formula, case, theory, remark, result
"O-Al-Mg glass (28.6 at.% Al and 14.3 at.% Mg, balance O)", Cl incorporated on the O site, HSE06, this method missed its lab check; a learned potential made the glass; only 2 of 6 sites gave a value, "standard deviation over sites of the vertical charge transition level above the VBM, charge 0 to +1 1.52 eV"
"O-Al-Hf glass (25 at.% Al and 12.5 at.% Hf, balance O)", Cd incorporated on the Hf site, HSE06, this method missed its lab check; a learned potential made the glass, "standard deviation over sites of the vertical charge transition level above the VBM, charge -1 to -2 0.38 eV"
"O-Hf glass (33.3 at.% Hf, balance O)", Zn in an interstitial position, HSE06, this method missed its lab check; a learned potential made the glass, "standard deviation over sites of the vertical charge transition level above the VBM, charge +1 to +2 0.16 eV; standard deviation over sites of the vertical charge transition level above the VBM, charge +1 to 0 0.18 eV; standard deviation over sites of the vertical charge transition level above the VBM, charge 0 to +1 0.10 eV"
"O-Zr-Si glass (16.7 at.% Zr and 16.7 at.% Si, balance O)", Fe incorporated on the Si site, HSE06, this method missed its lab check; a learned potential made the glass; only 3 of 6 sites gave a value, "standard deviation over sites of the vertical charge transition level above the VBM, charge +1 to 0 0.97 eV"